- AuCrGeSe3 (Cmcm): r2SCAN meta-GGA molecular-field ordering temperature 143 K, total magnon bandwidth W_mag 48 meV
- Pd3In (Pm-3m), +1.6% uniaxial deformation along [110]: r2SCAN meta-GGA DOS within ~0.2 eV of E_F 0.722 states/eV per atom, Fermi velocity averaged over the Fermi surface 3.930 10⁵ m/s, strain energy per atom 1.095 meV atom⁻¹, applied uniaxial stress (σ > 0 for tension) 1.430 GPa
- RbBrO3 (R3m), electron carriers: HSE06+SOC max. power factor/τ (T = 300 K) 5.9 ×10¹⁰ W/(m K² s), max. power factor/τ (T = 600 K) 21 ×10¹⁰ W/(m K² s), max. power factor/τ (T = 900 K) 41 ×10¹⁰ W/(m K² s)
- PbCdGe2Cl8 (P-1): r2SCAN+rVV10 shifted to the HSE06 gap photon energy hν at the 1 per micron onset of direct absorption 3.95 eV, calculated absorption onset relative to the band gap 0.09 eV, photon energy hν at the 10 per micron onset of direct absorption 4.25 eV, coefficient of direct absorption for 589 nm light 0.00 per μm, ideal solar conversion efficiency of a 0.5 micron thick PV cell without phonon-assisted absorption 0.0 %
- MgCr3VS8 (R3m): HSE06 hybrid DFT calculated VBM–CBM gap 0.81 eV
- NaLiScCl5 (C2/c): r2SCAN+rVV10 shifted to the HSE06 gap n(0) 1.72, high-frequency dielectric constant ε_∞ 2.95, RI at 589 nm 1.75, birefringence Δn at long wavelengths 0.018, refractive-index anisotropy at 589 nm 0.019, ν_d 33
- Pb2SnAt6 (C2/m), 119Sn Mössbauer spectrum: r2SCAN+rVV10 chemical isomer shift of tin relative to SnO2 or CaSnO3 3.92 mm/s, Mössbauer quadrupole splitting of tin -0.02 mm/s, electric field gradient (EFG) V_zz at tin nuclei 0.23 ×10²¹ V/m², asymmetry parameter of the electric field gradient at Sn 0.75
- C22H26Cd2N8O18 (P-1): r2SCAN+rVV10 elastic stiffness constant C24 0.5 GPa, elastic stiffness constant C25 -5.1 GPa, elastic stiffness constant C26 -10.1 GPa, elastic stiffness constant C34 -2.5 GPa, elastic stiffness constant C35 -4.4 GPa, elastic stiffness constant C36 2.2 GPa
- Sr3Ni3Zn (Cmcm): r2SCAN meta-GGA number of electrons in occupied 3d states per Ni atom 9.1, occupied Ni 3d band center relative to the Fermi level -1.44 eV, number of electrons in occupied 3d states per Zn atom 10, occupied Zn 3d band center relative to the Fermi level -7.24 eV
- diamond (110) contacted by Mo3Os: r2SCAN meta-GGA interface energy 4.00 J/m²
- PbHfxTi1−xO3 (x = 0.25)/KTaxSb1−xO3 (x = 0.25) heterojunction on a (001) PbHf0.25Ti0.75O3 substrate: a dielectric-dependent hybrid+SOC valence band step from KTa0.25Sb0.75O3 to PbHf0.25Ti0.75O3 1.505 eV, calculated band gap of PbHf0.25Ti0.75O3 2.509 eV, calculated band gap of KTa0.25Sb0.75O3 3.073 eV
- L12 Ni3Sn (Pm-3m), +1.5% biaxial strain in the (001) plane: HSE06 hybrid DFT frequency of the lowest Γ-point optical mode (negative values denote imaginary frequencies) 134.3 cm^-1